According to DFT (r2SCAN), YScCS (P63mc) has a hole effective mass mh* in the (001) plane of 0.48 mₑ and a hole mass parallel to the c-axis of 0.42 mₑ.
According to r2SCAN+rVV10, Na₄GaBr₅ (No. 12) has a hole effective mass at 8° from the normal to the ab plane of 1.5 mₑ, a hole effective mass along the b axis of 1.7 mₑ and a hole effective mass at 8° from the a axis of 3.2 mₑ.
According to DFT (r2SCAN), Li₄MgGe₂S₇ (No. 9) has an effective mass of holes in a direction inclined at 4° to [101] of 0.70 mₑ, a hole band mass in a direction inclined at 25° to [001] of 4.9 mₑ and a hole effective mass along the b axis of 6.6 mₑ.
At the r2SCAN+rVV10 level, C₅H₆N₂ (No. 19) shows a hole mass parallel to the c-axis of 5.0 mₑ and a hole mass along the a-axis of 5.6 mₑ.
According to r2SCAN+rVV10, Cs₂VSeS₂ (No. 12) has a hole effective mass along the b axis of 2.0 mₑ and a hole band mass in a direction inclined at 2° to [001] of 26 mₑ.
According to r2SCAN+rVV10, K₃Ac₂BiS₆ (No. 12) has a hole mass along the a-axis of 2.7 mₑ and a hole effective mass along the b axis of 2.9 mₑ.
According to r2SCAN+U, Sr2TmWO6 (C2/m) has a hole band mass in a direction inclined at 3° to [001] of 3.9 mₑ, a hole effective mass along the b axis of 3.9 mₑ and a hole effective mass mh* at 3° from the (100) normal of 40 mₑ.
At the r2SCAN+rVV10 level, C13H14BrNO (P-1) shows an effective mass of holes in a direction inclined at 4° to [110] of 20 mₑ.